Computed values

Task: estimate the r²SCAN+rVV10 result for BaSr₃Ni (space group Pmn2₁, No. 31).
Answer: average volume per atom 45.0 Å³ per atom

Q: What does r²SCAN+rVV10 shifted to the HSE06 gap give for Ag₈SnTe₆ (space group Pmn2₁, No. 31)?
A: The index of refraction along a at a wavelength of 589 nm is 4.31, the refractive index n along [010] at λ = 589 nm is 3.87 and the refractive index at 589 nm for light polarized along c is 4.19.

Q: What does hybrid DFT (HSE06) give for Cs₂SeCl₂F₄ (space group I4/mmm, No. 139)?
A: The computed band gap is 3.48 eV.

Task: estimate the DFT (r2SCAN) result for Zr₁₂AgIn₃ (space group P4/mmm, No. 123).
Answer: bulk modulus 100 GPa